DFT results

Within r2SCAN meta-GGA, In4Al2P3Sb2As (R3) is found to have a volume of the conventional unit cell (hexagonal axes) of 974.3 Å³ and a number of formula units Z of 3.

Within r2SCAN meta-GGA, ZnCuIr (P3m1, #156) is found to have a volume of the conventional unit cell (3 atoms) of 39.63 Å³.

Ag3Au3Sb2 (R3m) was studied in PET-OMat-S (machine-learned potential), where its volume of the conventional unit cell (hexagonal axes, 24 atoms) equals 482.2 Å³.

Cu2Cd (I4/mmm, #139) was studied in PET-MAD-S 1.6 (machine-learned potential), where its volume of the conventional unit cell (Z = 2) equals 86.06 Å³.

Within EAM (force field), omega-phase titanium is found to have a volume of the conventional unit cell of 54.32 Å³, a number of atoms in the cell of 3 and a volume per atom of 18.11 Å³.

Co2O(AsO4) (C2/c) was studied in r2SCAN meta-GGA, where its volume of the conventional unit cell equals 368.3 Å³ and its number of atoms in the cell equals 32.

Within DFT (PBEsol), AlGa3P4 (P-4m2, #115) is found to have a volume of the conventional unit cell of 161.6 Å³, a number of formula units Z of 1 and a volume per atom of 20.20 Å³.

Within PET-OMat-S (machine-learned potential), AgPdSrBa (C2, #5) is found to have a volume of the conventional unit cell (8 atoms) of 256.9 Å³.

AuCaGe (P6_3/mmc, #194) was studied in r2SCAN meta-GGA, where its volume of the conventional unit cell (Z = 2) equals 134.8 Å³.

Within PET-MAD-S 1.6 (machine-learned potential), In3AuSb4 (P4/mmm) is found to have a volume of the conventional unit cell of 215.3 Å³, a number of formula units Z of 1 and a volume per atom of 26.91 Å³.

SnNiRhPrSb (P4/nmm, #129) was studied in DFT (PBEsol), where its volume of the conventional unit cell (Z = 2) equals 196.4 Å³.

Within PW91, Co6TaGeSi (P-6) is found to have a volume of the conventional unit cell of 107.6 Å³ and a number of atoms in the cell of 9.

L10 RhV was studied in r²SCAN+rVV10, where its volume of the conventional unit cell equals 26.58 Å³, its number of formula units Z equals 1 and its volume per atom equals 13.29 Å³.

Bi2Ag3K2Fr (R-3m, #166) was studied in r2SCAN meta-GGA, where its volume of the conventional unit cell (hexagonal axes, 24 atoms) equals 829.5 Å³.

Bi2FeNb6 (P-62m, #189) was studied in r2SCAN meta-GGA, where its volume of the conventional unit cell equals 170.3 Å³, its number of formula units Z equals 1 and its volume per atom equals 18.92 Å³.

TiZrBa2O6 (Fm-3m, #225) was studied in DFT (PBE), where its volume of the conventional unit cell equals 559.8 Å³ and its number of formula units Z equals 4.

Within r2SCAN meta-GGA, orthorhombic triiron boride (Pnma, #62) is found to have a volume of the conventional unit cell of 159.0 Å³ and a number of atoms in the cell of 16.

Sc6SiC (P2/m, #10) was studied in r2SCAN meta-GGA, where its volume of the conventional unit cell equals 177.5 Å³ and its number of atoms in the cell equals 8.

Within DFT (PBE), RbSbS2 (P-1, #2) is found to have a volume of the conventional unit cell (Z = 4) of 515.0 Å³.

BiSbTe2 (P3m1, #156) was studied in MACE-MPA-0+D3(BJ) (machine-learned potential), where its volume of the conventional unit cell (Z = 3) equals 398.8 Å³.

LiTaTeO6 (Imma) was studied in r²SCAN+D3(BJ)-ATM, where its volume of the conventional unit cell (Z = 4) equals 531.8 Å³.

Within r2SCAN meta-GGA, BaNiAuP (P4/nmm) is found to have a volume of the conventional unit cell of 173.5 Å³ and a number of formula units Z of 2.

Within r2SCAN meta-GGA, SrGeF (R-3m, #166) is found to have a volume of the conventional unit cell (hexagonal axes) of 385.4 Å³ and a number of atoms in the cell of 18.

Nb2HfSi6 (C222) was studied in r2SCAN meta-GGA, where its volume of the conventional unit cell (18 atoms) equals 270.0 Å³.

AlBNP (P3m1, #156) was studied in PET-MAD-S 1.6 (machine-learned potential), where its volume of the conventional unit cell (Z = 1) equals 45.94 Å³ and its volume per atom equals 11.48 Å³.

KNbO3 (Pm-3m) was studied in r2SCAN meta-GGA, where its volume of the conventional unit cell equals 63.84 Å³ and its number of atoms in the cell equals 5.

pyrochlore bismuth pyrotitanate was studied in r2SCAN meta-GGA, where its volume of the conventional unit cell (88 atoms) equals 1100 Å³.

Pt2CdZn (P4/mmm) was studied in DFT (PBE), where its volume of the conventional unit cell (4 atoms) equals 64.04 Å³.

Within r2SCAN meta-GGA, MnNaF4 (P2_1/c, #14) is found to have a volume of the conventional unit cell (12 atoms) of 153.6 Å³.

ZnSnMg2O4 (I4mm, #107) was studied in DFT (PBEsol), where its volume of the conventional unit cell equals 186.4 Å³ and its number of formula units Z equals 2.

Within GFN1-xTB (tight binding), ST12 germanium is found to have a volume of the conventional unit cell of 268.3 Å³ and a number of atoms in the cell of 12.

Within r2SCAN meta-GGA, AgTi2S4 (Fd-3m) is found to have a volume of the conventional unit cell of 1095 Å³ and a number of formula units Z of 8.